{"compound": "MgZr2N", "space_group": "R-3m", "method": "r2SCAN", "net magnetic moment [μB per formula unit]": 0.00}
{"compound": "CsZrVF7", "space_group": "Cmcm", "method": "r²SCAN+U", "net magnetic moment [μB/formula unit]": 0.00}
{"compound": "Ag2GaBSe4", "space_group": "I-4", "method": "HSE06", "total spin moment [μB/formula unit]": 0.00}
{"compound": "Cr3Si-type Mo3Sn", "method": "r²SCAN+rVV10", "magnetic moment [μB/formula unit]": 0.00}
{"compound": "NiRu3Al4", "space_group": "P4/mmm", "method": "r2SCAN", "net moment [μB/formula unit]": 0.00}
{"compound": "BaTl2Bi2Se2", "space_group": "R-3m", "method": "r²SCAN+rVV10", "magnetic moment [μB per formula unit]": 0.00}
{"compound": "NaTaSe2", "space_group": "P63/mmc", "method": "HSEsol", "total magnetic moment per formula unit [μB]": 0.00}
{"compound": "Mn2Fe3Co2", "space_group": "Cm", "method": "r2SCAN", "remark": "another spin order may be lower", "magnetic moment [μB per formula unit]": 18.72}
{"compound": "Zr2Se2S", "space_group": "P2_1/m", "method": "r²SCAN+D4", "net moment [μB per formula unit]": 0.00}
{"compound": "Tl2CdTe2", "space_group": "Ibam", "method": "r²SCAN+rVV10", "magnetic moment per formula unit [μB]": 0.00}
{"compound": "CaCdO2", "space_group": "P4/mmm", "method": "r²SCANh", "total magnetic moment per formula unit [μB]": 0.00}
{"compound": "BeTe", "space_group": "F-43m", "method": "HSE06+D3", "total magnetic moment per formula unit [μB]": 0.00}